At the HSE06 level, Ba2CoZnO2S2 (P3m1) (+3.6% biaxial strain in the (0001) plane, other dimensions held) shows a largest single-site spin moment (m_max) of 2.333 μB. At the HSEsol level, TmBi₂O₄I (P4/mmm) shows a largest single-site spin moment (m_max) of 1.973 μB. At the r2SCAN level, manganese(II) hexafluorotitanate (MnTiF₆) (Fm3̄m) (-0.5% (111) biaxial strain) shows a largest single-site spin moment (m_max) of 4.487 μB. At the rMGGAC level, Ba₂NiF₆ (P3̄m1) shows a largest single-site spin moment (m_max) of 1.786 μB. When Ba2NiF6 (tetragonal, I4/mmm) is measured, the ordered moment is 1.9 μB (for Ni, 4.2 K).